Computed values

DFT (r2SCAN) predicts that Ba3Sc2P4 (space group I41/acd, tetragonal) has a heat of formation of -1.4 eV per atom.
r2SCAN+rVV10 predicts that C6H12N2O8S3Zn (space group P21, monoclinic) has a theoretical minimum direct band gap of 3.28 eV.
r2SCAN+rVV10 predicts that ferroelectric orthorhombic ZrO2 (110) covered by KHoS2 (10-14) has an ideal work of separation (W_sep) of 1.07 J m⁻², a shortest distance across the interface of 2.06 Å and a dipole-induced potential shift at the interface of 0.12 eV.
r2SCAN with spin–orbit coupling predicts that p-type carriers in La2AuAs2O (space group C2/m, monoclinic) (remark: The undoped crystal's own electrons and holes change the coefficient by 10 μV/K or more up to 10¹⁹ per cm³ at 300 K, up to 10²⁰ at 600 K and up to 10²⁰ at 900 K, and the second set's often at heavier doping and lower temperature too. Those values, of which some even have their sign reversed, hang on the gap, and on giving electrons and holes the same relaxation time. r2SCAN usually makes a gap too narrow. HSE06 gives these bands a gap of 0.27 eV) has a peak thermoelectric power factor per relaxation time at 300 K of 5.2 ×10¹⁰ W/(m K² s), a peak thermoelectric power factor per relaxation time at 600 K of 12 ×10¹⁰ W/(m K² s) and a peak thermoelectric power factor per relaxation time at 900 K of 16 ×10¹⁰ W/(m K² s).
DFT (r2SCAN) predicts that the (010) surface of Co6Al5Ge (space group Cmmm) (18.0 Å film) has a magnetization M of 0.2 μ_B/atom.
hybrid DFT (HSE06) gives C14H28CoN2O12 (space group P-1, triclinic) a max abs(m) in Co atomic spheres of 2.63 Bohr magnetons.
r2SCAN+U predicts that NiGeO3 (space group R-3, rhombohedral) has a magnetization M of 0.0 μ_B/atom.
DFT (r2SCAN) gives In2Ga4Sn3 (space group C2/m, monoclinic) a ρλ figure of merit along the worst transport axis of 12.2 ×10⁻¹⁶ Ω m².